Au2PuSi2 (I4/mmm)
functional: r2SCAN
Si 3p electron count per atom (filled states): 3.0
mean energy of the filled silicon 3p states measured from the Fermi level: -4.06 eV

Cu4MgTi (P4/mmm)
functional: r2SCAN
Ti 3d electron count per atom (filled states): 3.0
mean energy of the filled titanium 3d states measured from the Fermi level: -1.95 eV
Cu 3d electron count per atom (filled states): 9.7
mean energy of the filled copper 3d states measured from the Fermi level: -3.24 eV

C2Nb4NiS4 (P2/m)
functional: r2SCAN
Ni 3d electron count per atom (filled states): 8.6
mean energy of the filled nickel 3d states measured from the Fermi level: -2.89 eV
Nb 4d electron count per atom (filled states): 4.0
C 2p electron count per atom (filled states): 3.2
mean energy of the filled carbon 2p states measured from the Fermi level: -4.69 eV
S 3p electron count per atom (filled states): 4.5

Cr2MoO6Si (P1)
functional: r2SCAN+U
Cr 3d electron count per atom (filled states): 4.3
occupied Cr 3d band center relative to the valence band maximum: -3.57 eV
Mo 4d electron count per atom (filled states): 4.1
occupied Mo 4d band center relative to the valence band maximum: -4.81 eV
Si 3p electron count per atom (filled states): 0.8
occupied Si 3p band center relative to the valence band maximum: -8.31 eV

GeNiSc (Pnma)
functional: r2SCAN
Sc 3d electron count per atom (filled states): 1.9
mean energy of the filled scandium 3d states measured from the Fermi level: -2.24 eV
Ni 3d electron count per atom (filled states): 8.9
mean energy of the filled nickel 3d states measured from the Fermi level: -2.10 eV
Ge 4s electron count per atom (filled states): 1.4
mean energy of the filled germanium 4s states measured from the Fermi level: -9.25 eV

F5Fr2ORbZr (I4mm)
functional: r2SCAN
F 2p electron count per atom (filled states): 5.7
occupied F 2p band center relative to the valence band maximum: -2.96 eV

C13H16O4 (P-1)
functional: r2SCAN+rVV10
C 2p electron count per atom (filled states): 2.7
occupied C 2p band center relative to the valence band maximum: -5.32 eV
H 1s electron count per atom (filled states): 0.6
occupied H 1s band center relative to the valence band maximum: -5.65 eV
O 2p electron count per atom (filled states): 4.4
occupied O 2p band center relative to the valence band maximum: -4.90 eV

S3Se2SnY6 (C2/m)
functional: r2SCAN
Y 4d electron count per atom (filled states): 2.1
Sn 5s electron count per atom (filled states): 1.3
mean energy of the filled tin 5s states measured from the Fermi level: -7.61 eV
Sn 5p electron count per atom (filled states): 3.2
mean energy of the filled tin 5p states measured from the Fermi level: -1.90 eV
Se 4p electron count per atom (filled states): 4.7

Al4CaY (F-43m)
functional: r2SCAN
Y 4d electron count per atom (filled states): 2.2
mean energy of the filled yttrium 4d states measured from the Fermi level: -1.87 eV
Al 3p electron count per atom (filled states): 2.4
mean energy of the filled aluminum 3p states measured from the Fermi level: -3.00 eV

CePt2Si2 (P4/nmm)
functional: r2SCAN
Ce 5d electron count per atom (filled states): 2.4
mean energy of the filled cerium 5d states measured from the Fermi level: -2.96 eV
Ce 4f electron count per atom (filled states): 1.1
mean energy of the filled cerium 4f states measured from the Fermi level: -0.49 eV
Pt 5d electron count per atom (filled states): 8.9
mean energy of the filled platinum 5d states measured from the Fermi level: -4.37 eV

B2BiLiO5 (C2/c)
functional: r2SCAN
O 2p electron count per atom (filled states): 5.0
occupied O 2p band center relative to the valence band maximum: -3.08 eV

CoRe2O8·4H2O (P-1)
functional: r2SCAN+U+rVV10
H 1s electron count per atom (filled states): 0.3
occupied H 1s band center relative to the valence band maximum: -7.53 eV